crystal	space group	theory	result
tetragonal Ba2 Nb1 O6 Sn1	No. 123	SevenNet-l3i5 (machine-learned potential)	cell volume V (Z = 1) 146.8 Å³
Ba5Bi3O	Pnma	r²SCAN+rVV10	unit cell volume (Z = 4) 1435 Å³
monoclinic As1 Cu1 K4 Li1 Sb1	No. 8	HSE06 hybrid DFT	unit cell volume (16 atoms) 508.7 Å³
tetragonal Cd1 Hg1 Mg1 Te4 Zn1	No. 82	HSE06+D3	unit cell volume 503.8 Å³; number of formula units Z 2; volume per atom 31.49 Å³
rhombohedral Cd1 Cl6 In2 Pb1	No. 146	PET-MAD-S 1.6 (machine-learned potential)	unit cell volume (hexagonal axes) 921.8 Å³; number of atoms in the cell 30; volume per atom 30.73 Å³
CdMnGeCl6	P42nm	r²SCAN+U+rVV10	unit cell volume (Z = 2) 440.1 Å³
Rb2LaBiTe4	P2/m	PET-OMAD-S (machine-learned potential)	cell volume 310.8 Å³; number of formula units Z 1
tetragonal H4 K2 Pd1	No. 139	r²SCAN+rVV10	unit cell volume (Z = 2) 251.9 Å³
tetragonal strontium peroxide	No. 139	PBE+D3	conventional cell volume 84.06 Å³; number of formula units Z 2
Cs4NaLi3Se4	I-42m	DFT-LDA	unit cell volume 667.5 Å³; number of formula units Z 2; volume per atom 27.81 Å³
FePS	P21/c	r2SCAN meta-GGA	unit cell volume (12 atoms) 156.1 Å³; volume per atom 13.01 Å³
Mg3HgZn4Se8	P3m1	SevenNet-l3i5 (machine-learned potential)	cell volume 413.9 Å³; number of formula units Z 1; volume per atom 25.87 Å³
sulvanite-type copper vanadium selenide	-	r2SCAN meta-GGA	volume of the conventional unit cell (8 atoms) 173.9 Å³; volume per atom 21.74 Å³
orthorhombic Pt1 W1	No. 38	r2SCAN meta-GGA	unit cell volume 184.2 Å³; number of atoms in the cell 12
tetragonal Br5 Fr2 I1 Nb1	No. 107	r²SCAN+rVV10	conventional cell volume (18 atoms) 661.3 Å³; volume per atom 36.74 Å³
Bi2MnO3F3	P-1	r²SCAN+rVV10	unit cell volume (18 atoms) 241.9 Å³
Rb3K(TeO3)2	P-3m1	r2SCAN meta-GGA	cell volume (12 atoms) 268.9 Å³
tetragonal Ag2 Ga6 Sr3 Zn4	No. 139	DFT (PBEsol)	unit cell volume 603.9 Å³; number of atoms in the cell 30; volume per atom 20.13 Å³
orthorhombic Ba1 O5 Zn4	No. 65	r2SCAN meta-GGA	unit cell volume 249.2 Å³; number of atoms in the cell 20
orthorhombic Al2 Ga2 N3 P1	No. 35	DFT (PBEsol)	conventional cell volume (16 atoms) 207.3 Å³
tetragonal Ni3 Zr5	No. 123	r2SCAN meta-GGA	cell volume (Z = 1) 144.3 Å³
hexagonal Si5 Sr3	No. 189	DFT-LDA	unit-cell volume (8 atoms) 191.4 Å³
monoclinic Nb4 S5 Te3	No. 8	PBE+D3(BJ)	volume of the conventional unit cell 509.5 Å³; number of formula units Z 2; volume per atom 21.23 Å³
rhombohedral Au2 In4 Pd1	No. 166	vdW-DF-C09	unit cell volume (hexagonal axes, Z = 3) 466.0 Å³
orthorhombic Pd1 Rh1 Sn1	No. 62	r2SCAN meta-GGA	unit cell volume 194.6 Å³; number of formula units Z 4
orthorhombic O5 Te1 Tl1 V1	No. 33	r2SCAN meta-GGA	unit cell volume (32 atoms) 497.9 Å³; volume per atom 15.56 Å³
tetragonal Ba1 Cu1 In3	No. 119	HSE06 hybrid DFT	unit cell volume 274.1 Å³; number of formula units Z 2
Y3AlN	Pm-3m	r2SCAN meta-GGA	cell volume V 108.4 Å³; number of atoms in the cell 5
orthorhombic Cu1 Mn1 P1	No. 62	r2SCAN meta-GGA	volume of the unit cell (12 atoms) 161.5 Å³
NdRu2O5	Cmcm	r2SCAN meta-GGA	volume of the conventional unit cell 384.0 Å³; number of atoms in the cell 32; volume per atom 12.00 Å³
CaGeI4	C2/m	r²SCAN+rVV10	unit cell volume (Z = 2) 454.9 Å³
triclinic ytterbium selenite fluoride	No. 2	r2SCAN meta-GGA	volume of the conventional unit cell 186.7 Å³; number of formula units Z 2